Within PBEsol, K3P [Fm-3m] is found to have a theoretical lowest direct band-gap energy E_dir of 1.038 eV. Within r2SCAN+U+rVV10, CrPbCs2Cl6 [C2/c] is found to have a ΔEf of -1.8 eV/atom. Within PBEsol, TiOS [P213] (on the lattice of ZrOS) is found to have a hole effective mass mh* harmonically averaged over directions of 0.735 m0. PtMg2Li [Fm-3m] was studied in r2SCAN, where its min. optical phonon freq. at Γ (imag. as negative) equals 159.0 cm-1. The (001) face of Ni (3.5 Å film) was studied in PBE, where its net magnetization equals 0.7 μ_B/atom. MnNiLi2O4 [P2/m] was studied in a learned potential, quasi-harmonic to first order, on a structure that the potential relaxed and DFT didn't, where its average linear thermal expansion coefficient at room temperature (machine-learning potential) equals 15.2 ppm/K, its average coefficient of linear thermal expansion between 300 and 1000 K from a machine-learned interatomic potential equals 17.8 ppm/K, its average Grüneisen parameter at room temperature from a machine-learning potential equals 1.62 and its αV KT (300 K, ML potential) equals 5.88 MPa/K. alpha-NbO5P was studied in r2SCAN, where its density ρ equals 4.00 g cm⁻³ and its cohesive energy (E_coh) equals 6.12 eV/atom. Within r2SCAN, NbC [P6_3/mmc] (on the lattice of NbN) is found to have a ρ0λ within the basal plane of 10.13 10⁻¹⁶ Ω m², a ρλ figure of merit for c-axis transport of 5.209 10⁻¹⁶ Ω m², a Poisson's ratio from the Hill-averaged bulk and shear moduli of 0.341, a polycrystalline longitudinal elastic wave velocity vl of 8.175 km s⁻¹, a transverse elastic wave velocity in the polycrystal of 4.014 km s⁻¹ and an elastic-constant Debye temperature TD of 609.9 K. Experiment gives unstrained NbC (Fm-3m) a Debye temperature of 761 K (calorimetric, per gram-atom of alloy, low-temperature heat capacity). Experiment gives unstrained NbC (cubic, Fm-3m) a Poisson's ratio of 0.22 (293 K). CuSeCN [P6_3mc] was studied in r2SCAN+D4, where its ΔEf equals 0.3 eV/atom. Within PBEsol, BaB2H2 [P-3m1] is found to have a min. optical phonon freq. at Γ (imag. as negative) of 220.8 cm-1. Within PBEsol, hexagonal TiB2 is found to have a ratio of the resistivity along the least conductive direction to that along the most conductive of 1.26, a minimum eigenvalue of the electron-phonon resistivity tensor ρe-ph at room temperature of 5.92 μΩ·cm and a resistivity of a square wire of width 8 nm at room temperature of 31.1 μΩ·cm. BeTa2B6 [P6/mmm] was studied in r2SCAN, where its density ρ equals 9.35 g cm⁻³, its cohesive energy (E_coh) equals 6.72 eV/atom and its total DOS at the Fermi energy equals 0.18 per eV per atom.